DFT results

| Compound | Theory | Fermi-level density of states [per eV per atom] |
|---|---|---|
| Magnéli phase V₅O₉ | r2SCAN+U | 0.12 |